Calculated properties

At the DFT (r2SCAN) level, NaCu₃V₄O₁₂ (Im-3, #204) shows a ħω_p of 2.23 eV, a root mean square (RMS) electron velocity on the Fermi surface of 2.79 ×10⁵ m/s, a product of resistivity and mean free path of 30.1 ×10⁻¹⁶ Ω m² and a transport spin polarization Pt of 100 %.
At the GFN1-xTB (tight binding) level, TaSi₃C₄ (Amm2, #38) (at 12 gigapascals) shows a density of states within about 0.2 eV of the Fermi energy of 0.498 states/eV per atom.
According to sX-LDA, a neutral Te-on-Se antisite (next to 3 Mo) in a sheet of WMo2Se3Te3 (27-atom cell) has a computed max. energy gap near EF of 1.599 eV and a computed energy separation between the highest filled and lowest empty states of 1.599 eV.
At the r2SCAN+U level, the (121) Na₂NiTiO₄ surface (P2/c, #13) shows a γ_surf of 0.79 J/m^2.
At the r2SCAN+rVV10 shifted to the HSE06 gap level, Rb₂CdPH (P2₁/m, #11) shows a 589 nm index of refraction with vibration direction nearly normal to (001) of 2.38, an index of refraction at 589 nm along a principal axis tilted 4° from a of 2.48 and a refractive index for 589 nm light polarised parallel to the b-axis of 3.00.
At the r2SCAN+rVV10 level, Sr₄AuBi₂Sb₂ (C2/m, #12) shows a bulk elastic modulus of 35 GPa.
At the r2SCAN+rVV10 level, cubic Si (110) covered by orthorhombic MoO₃ (100) shows an ideal work of separation of 1.81 J/m^2, a shortest interatomic distance across the interface of 1.64 Å and a dipole potential step across the interface of 1.54 eV.
According to DFT (PBEsol), SrAs₂Se₃S (P1, #1) (P1 atomic arrangement with 59% mixed pairs) has an average volume per atom of 27.5 A^3/atom.
According to DFT (r2SCAN), CuPdO₂ (Pmna, #53) has an energy above the convex hull of 0.0 meV/atom, a cohesive energy (E_coh) of 4.13 eV atom⁻¹ and a D_calc of 7.25 g cm⁻³.
According to DFT (r2SCAN), TmCu2Ge2 (I4/mmm) has a T_vis of a 10 nm film of 31 %, a hyperbolic window width of 0.00 eV and an average interband ε₂ between 800 and 2500 nm of 28.
At the r2SCAN with HSE06 band edges level, a Mg vacancy defect in ordered Mg₀.₅Cd₀.₂₅Zn₀.₂₅S (I-42m, #121) (Δμ at the growth limit of lowest defect ΔHf) shows a defect formation enthalpy with the Fermi energy at midgap of 2.01 eV.
At the r2SCAN+rVV10 level, Cs₂KSnBr₆ (I4/m, #87) shows an in-plane (ab) hole effective mass of 3.0 m0 and a hole effective mass along c of 2.3 m0.